| Formula | Symmetry | System | Method | Result |
|---|---|---|---|---|
| MgTe2 | Pnnm | - | DFT-r2SCAN | calculated density 5.07 g/cm3; energy relative to competing phases 40 meV atom⁻¹; cohesive energy per atom 2.76 eV/atom |
| CdMgO6Ti2 | R3 | - | r²SCAN+SOC | spin-orbit-induced spin splitting in the valence band 5 meV; spin splitting of the conduction band 6 meV |
| AgAl2Zn | R-3m | - | DFT-r2SCAN | ρ (I ∥ a) at 300 K 6.6 micro-ohm cm; ρc(300 K) 14 micro-ohm cm |
| Ag6CuPd2 | C2/m | - | DFT-r2SCAN | avg. Bader charge (Pd) -0.17 e; avg. Bader charge (Cu) 0.15 e; avg. Bader charge (Ag) 0.03 e |
| rhombohedral Ba3As2O8 (0001)/trigonal CaMg2As2 (0001) stack | - | - | r²SCAN+rVV10 | ideal work of separation (W_sep) 0.55 J/m²; shortest nearest-neighbor distance across the interface 2.08 angstrom; interface dipole potential step ΔV -2.13 eV |
| HfSbTi2 | Cmcm | - | DFT-r2SCAN | calculated energy band gap 0.00 eV |
| NbPd9Ag2 | P4/mmm | neutral Ag-on-Pd antisite (site 2 of 4), 24-atom cell | DFT-r2SCAN | DOS near EF (about ±0.4 eV) 0.687 states/eV per atom |
| LaP7 | P2_1/c | negative charge carriers (e⁻) | HSE06+SOC | peak relaxation-time-normalized power factor at 300 K 8.2 ×10¹⁰ W/(m K² s); peak relaxation-time-normalized power factor at 600 K 20 ×10¹⁰ W/(m K² s); peak relaxation-time-normalized power factor at 900 K 30 ×10¹⁰ W/(m K² s) |
| Zr3Fe3N | Fd-3m | - | r²SCAN+SOC | spin-only magnetisation 0.61 T |
| K2PtSe2 | Immm | - | r²SCAN's bands fitted to HSE06's (with spin-orbit coupling) | SOC-included HSE06 gap of the input bands 2.00 eV |
| La2Ni3As4 | P-4m2 | - | DFT-r2SCAN | ρλ figure of merit along the worst transport axis 24.1 ×10⁻¹⁶ Ω m² |
| Ba5Nb2O10(110) | Cmc2_1 | half a plane of Ba4O2 termination above O, from the bulk band edges | DFT-r2SCAN | E_vac − E_CBM 0.39 eV |
| HNaO4SiZn | P2_12_12_1 | - | DFT-r2SCAN | E_above_hull 0.0 meV atom⁻¹; cohesive energy per atom 4.78 eV/atom; calculated density 3.27 g/cm3 |
| Sr3CuSb2O9 | C2/m | - | r²SCAN+U | E_above_hull 43 meV atom⁻¹; calculated density 6.17 g/cm3; formation energy per atom including spin-orbit coupling -2.264 eV/atom |
| CuYZn6 | R-3m | - | DFT-r2SCAN | Y 4d electron count per atom (filled states) 2.8; DOS-weighted average of E − EF over occupied Y 4d states -1.86 eV; Cu 3d electron count per atom (filled states) 9.8; DOS-weighted average of E − EF over occupied Cu 3d states -3.43 eV; Zn 3d electron count per atom (filled states) 10; DOS-weighted average of E − EF over occupied Zn 3d states -7.67 eV |
| CaNbO6W | Pc | - | r²SCAN+U | hole effective mass along the b axis 1.2 m_e; hole effective mass along a 1.6 m_e |